Calculated properties

| crystal | space group | functional | result |
|---|---|---|---|
| orthorhombic Ag2SnTiTe4 | Fmm2 | PET-OMat-S (machine-learned potential) | cell volume V (Z = 4) 1108 Å³; volume per atom 34.61 Å³ |
| InH3O3 | P63/m | DFT-PBEsol | cell volume V (Z = 2) 127.6 Å³ |
| monoclinic ScCuV2O7 | C2 | DFT-HSE06 | cell volume V 287.0 Å³; number of formula units Z 2 |
| In2PO2N | Cmc21 | DFT-r2SCAN | cell volume V (Z = 4) 401.8 Å³; volume per atom 16.74 Å³ |
| zircon-type YVO4 | - | DFT-r2SCAN | cell volume V 319.4 Å³; number of formula units Z 4 |
| cubic PdAuZnAl | F-43m | DFT-r2SCAN | cell volume V (Z = 4) 237.6 Å³ |
| triclinic SnSe7 | P1 | r²SCAN+rVV10 | cell volume V (Z = 9) 2054 Å³; volume per atom 28.53 Å³ |
| rhombohedral Li3NbS3Se | R3m | PET-OMat-S (machine-learned potential) | cell volume V (hexagonal axes) 697.0 Å³; number of formula units Z 3 |
| TiCo6Ge6 | P6/mmm | DFT-r2SCAN | cell volume V (Z = 1) 163.5 Å³ |
| Cs2Rb2BeAsP | R3m | PET-OMAD-S (machine-learned potential) | cell volume V (hexagonal axes, 21 atoms) 802.7 Å³; volume per atom 38.23 Å³ |
| NiRu | R-3m | DFT-PBE | cell volume V (hexagonal axes) 75.23 Å³; number of atoms in the cell 6 |
| rhombohedral YAuTe2 | R-3m | DFT (LDA) | cell volume V (hexagonal axes) 406.1 Å³; number of atoms in the cell 12; volume per atom 33.84 Å³ |